Computed values

Calculations on C28H32B2N8O2S4U (P-1) with r2SCAN+rVV10 yield a N 2p PDOS per atom integrated over occupied states of 3.3, a centre of gravity of the occupied N 2p states with respect to the top of the valence band of -6.07 eV, a H 1s PDOS per atom integrated over occupied states of 0.7, a centre of gravity of the occupied H 1s states with respect to the top of the valence band of -5.92 eV, a U 6d PDOS per atom integrated over occupied states of 2.0 and a centre of gravity of the occupied U 6d states with respect to the top of the valence band of -3.68 eV.
Calculations on Sc2Zr (C2/m, #12) with r²SCAN yield a Sc 3d PDOS per atom integrated over occupied states of 1.8, a centroid of the occupied Sc 3d PDOS (EF = 0) of -0.96 eV, a Zr 4d PDOS per atom integrated over occupied states of 3.2 and a centroid of the occupied Zr 4d PDOS (EF = 0) of -1.06 eV.
Calculations on CsHfLiSe3 (P2_1/m, #11) with r2SCAN+rVV10 yield a Cs 5p PDOS per atom integrated over occupied states of 6.0, a centre of gravity of the occupied Cs 5p states with respect to the top of the valence band of -8.22 eV, a Hf 5d PDOS per atom integrated over occupied states of 2.6, a Se 4p PDOS per atom integrated over occupied states of 4.9 and a centre of gravity of the occupied Se 4p states with respect to the top of the valence band of -1.95 eV.
Calculations on Co5HfP2 (Immm, #71) with r²SCAN yield a Hf 5d PDOS per atom integrated over occupied states of 3.1, a centroid of the occupied Hf 5d PDOS (EF = 0) of -3.14 eV, a Co 3d PDOS per atom integrated over occupied states of 7.9, a centroid of the occupied Co 3d PDOS (EF = 0) of -2.09 eV, a P 3p PDOS per atom integrated over occupied states of 3.7 and a centroid of the occupied P 3p PDOS (EF = 0) of -5.80 eV.
With r²SCAN, we obtain for CoFeSnV (F-43m, #216) a Sn 5s PDOS per atom integrated over occupied states of 1.3, a centroid of the occupied Sn 5s PDOS (EF = 0) of -9.02 eV, a Sn 5p PDOS per atom integrated over occupied states of 3.3 and a centroid of the occupied Sn 5p PDOS (EF = 0) of -4.23 eV.
With r²SCAN, we obtain for Cu4Hf2Si4Y (Immm, #71) an Y 4d PDOS per atom integrated over occupied states of 2.5, a centroid of the occupied Y 4d PDOS (EF = 0) of -3.01 eV, a Hf 5d PDOS per atom integrated over occupied states of 3.2, a centroid of the occupied Hf 5d PDOS (EF = 0) of -3.29 eV, a Cu 3d PDOS per atom integrated over occupied states of 9.7 and a centroid of the occupied Cu 3d PDOS (EF = 0) of -4.25 eV.
With r²SCAN, we obtain for AuBa6PdPt (P-31c, #163) a Ba 5p PDOS per atom integrated over occupied states of 6.0, a centroid of the occupied Ba 5p PDOS (EF = 0) of -14.32 eV, a Pd 4d PDOS per atom integrated over occupied states of 9.7, a centroid of the occupied Pd 4d PDOS (EF = 0) of -2.84 eV, a Pt 5d PDOS per atom integrated over occupied states of 9.5 and a centroid of the occupied Pt 5d PDOS (EF = 0) of -2.99 eV.
With r²SCAN, we obtain for BaGa4IrPd2 (R-3m, #166) a Ga 4s PDOS per atom integrated over occupied states of 1.2, a centroid of the occupied Ga 4s PDOS (EF = 0) of -6.60 eV, a Ga 4p PDOS per atom integrated over occupied states of 2.2 and a centroid of the occupied Ga 4p PDOS (EF = 0) of -3.48 eV.
With r²SCAN, we obtain for B9Ba3O18Y (P6_3/m, #176) an O 2p PDOS per atom integrated over occupied states of 5.0 and a centre of gravity of the occupied O 2p states with respect to the top of the valence band of -2.70 eV.
With r2SCAN+rVV10, we obtain for Ag2F8NaSn (P2/m, #10) a F 2p PDOS per atom integrated over occupied states of 5.6 and a centre of gravity of the occupied F 2p states with respect to the top of the valence band of -4.07 eV.
Calculations on Al2TiV3 (P4/nmm, #129) with r²SCAN yield a Ti 3d PDOS per atom integrated over occupied states of 2.9, a centroid of the occupied Ti 3d PDOS (EF = 0) of -1.66 eV, a V 3d PDOS per atom integrated over occupied states of 3.9, a centroid of the occupied V 3d PDOS (EF = 0) of -1.33 eV, an Al 3p PDOS per atom integrated over occupied states of 2.5 and a centroid of the occupied Al 3p PDOS (EF = 0) of -2.74 eV.
Calculations on CuO6PtTa (P4_2nm, #102) with r2SCAN+U yield an O 2p PDOS per atom integrated over occupied states of 4.9 and a centroid of the occupied O 2p PDOS (EF = 0) of -3.58 eV.
Calculations on Au3Ga2In (P2_1/m, #11) with r²SCAN yield an Au 5d PDOS per atom integrated over occupied states of 9.6, a centroid of the occupied Au 5d PDOS (EF = 0) of -5.11 eV, an In 5s PDOS per atom integrated over occupied states of 1.3, a centroid of the occupied In 5s PDOS (EF = 0) of -5.40 eV, an In 5p PDOS per atom integrated over occupied states of 1.9 and a centroid of the occupied In 5p PDOS (EF = 0) of -3.89 eV.
With r²SCAN, we obtain for As2GdPd3 (C2/m, #12) an As 4s PDOS per atom integrated over occupied states of 1.6, a centroid of the occupied As 4s PDOS (EF = 0) of -12.04 eV, an As 4p PDOS per atom integrated over occupied states of 3.6 and a centroid of the occupied As 4p PDOS (EF = 0) of -4.26 eV.
Calculations on Sc3CoGa3 (C2/m) with r²SCAN yield a Ga 4p PDOS per atom integrated over occupied states of 2.7 and a centroid of the occupied Ga 4p PDOS (EF = 0) of -2.28 eV.
With r²SCAN, we obtain for AgCu3Ga4Sr2 (P-4m2, #115) a Ga 4p PDOS per atom integrated over occupied states of 2.6 and a centroid of the occupied Ga 4p PDOS (EF = 0) of -2.34 eV.